Simulation summary

Q: What does the Bethe-Salpeter equation (on r2SCAN's bands) give for CsP4O6Cl [P6/mmm]?
A: The BSE-calculated electron–hole binding energy of the lowest-lying spin-singlet exciton is 0.737 eV, the energy of the first bright exciton relative to the lowest singlet exciton is 0.000 meV, the energy difference ΔE between the first non-dark singlet state and the lowest singlet state is 0.000 meV, the total oscillator strength per unit volume of the lowest-energy bright exciton is 5.56 per nm³, the f_osc (first bright exciton, optimal polarization) is 8.3 per nm³ and the singlet–triplet exchange splitting of the lowest exciton is 647.3 meV.

Q: What does r²SCAN give for VFe3 [P42/mnm]?
A: The net magnetization is 1.4 μB/atom.

Q: What does PBEsol give for C11b Hf2Cu?
A: The phonon-induced electrical resistivity parallel to the basal plane at 300 K is 22.53 μΩ·cm, the phonon contribution to the c-axis resistivity at 300 K is 30.06 μΩ·cm, the λ_ep is 0.291 and the electron MFP at 300 K is 7.922 nm.

Q: What does PBEsol give for AlH3 [R-3c] (-0.75% biaxial strain in the (0001) plane)?
A: The G_Hill is 48.72 GPa, the Young's modulus (Voigt–Reuss–Hill average) is 104.1 GPa, the elastic tensor component C11 is 91.68 GPa, the elastic tensor component C12 is -7.09 GPa and the elastic tensor component C13 is 20.13 GPa.